Task: estimate the PET-OMAD-S (machine-learned potential) result for In3NPSb in Cm.
Answer: unit cell volume (12 atoms) 292.9 Å³

Task: estimate the GGA-PBEsol result for Cs2IF in P4/mmm.
Answer: unit-cell volume (Z = 1) 183.6 Å³

Task: estimate the GGA-PBE result for BaAc3 in Pm-3m.
Answer: unit-cell volume (4 atoms) 190.8 Å³ and volume per atom 47.70 Å³

Q: What does r²SCAN give for Mo3B2 in P4/mbm?
A: The unit cell volume (10 atoms) is 113.6 Å³.

Task: estimate the GGA-PBE result for L12 Ni3Fe.
Answer: unit-cell volume 44.58 Å³ and number of atoms in the cell 4

Task: estimate the B3LYP result for rocksalt NiO.
Answer: unit cell volume (Z = 4) 75.12 Å³

Task: estimate the PET-OMAD-S (machine-learned potential) result for WAs in Cmcm.
Answer: cell volume (24 atoms) 376.2 Å³

Q: What does r²SCAN give for Ba2Ag6AlGa3 in P-6m2?
A: The cell volume (12 atoms) is 264.0 Å³ and the volume per atom is 22.00 Å³.

Task: estimate the r2SCAN+D3(BJ) result for Sr2SnI6 in C2/m.
Answer: unit-cell volume 800.3 Å³ and number of atoms in the cell 18

Q: What does DFT-LDA give for WSSe in R3m?
A: The cell volume (hexagonal axes) is 163.5 Å³, the number of formula units Z is 3 and the volume per atom is 18.17 Å³.

Q: What does GGA-PBE give for rocksalt ZrN?
A: The unit cell volume is 96.37 Å³ and the number of formula units Z is 4.

Task: estimate the r²SCAN result for K2Ti5C3O4 in R-3m.
Answer: unit cell volume (hexagonal axes, Z = 3) 476.3 Å³

Task: estimate the PBE+U result for Eu2ZnAs2 in P63mc.
Answer: volume of the conventional unit cell (10 atoms) 268.7 Å³

Task: estimate the GGA-PBEsol result for Pd3Au2Mg in Cmmm.
Answer: unit cell volume (24 atoms) 373.9 Å³

Task: estimate the MACE-MPA-0+D3(BJ) (machine-learned potential) result for BaWN3 in C2/m.
Answer: conventional cell volume (Z = 4) 332.8 Å³

Task: estimate the BEEF-vdW result for Mn3B4 in Immm.
Answer: volume of the unit cell (14 atoms) 112.4 Å³ and volume per atom 8.030 Å³

Task: estimate the r2SCAN+SOC result for Ag4Bi in C2/m.
Answer: cell volume V (10 atoms) 199.5 Å³

Task: estimate the rVV10 result for Mg5CdPb6O12 in I4mm.
Answer: unit cell volume 874.3 Å³ and number of formula units Z 2

Q: What does r2SCAN+U give for olivine-type CaMgGeO4?
A: The volume of the conventional unit cell is 358.1 Å³ and the number of atoms in the cell is 28.

Q: What does r2SCAN+rVV10 give for Li2Mg2GaAlN4 in P21?
A: The unit cell volume is 197.8 Å³, the number of formula units Z is 2 and the volume per atom is 9.890 Å³.

Q: What does r²SCAN give for LaIrGa3 in I4mm?
A: The cell volume V (Z = 2) is 198.7 Å³.

Q: What does r²SCAN give for CaMgO2 in P4/mmm?
A: The volume of the conventional unit cell (Z = 1) is 49.44 Å³.

Q: What does DFT-LDA give for rocksalt LaP?
A: The unit-cell volume is 209.5 Å³, the number of atoms in the cell is 8 and the volume per atom is 26.18 Å³.

Q: What does r²SCAN give for Ti3MoC3 in Cmcm?
A: The conventional cell volume is 315.1 Å³ and the number of formula units Z is 4.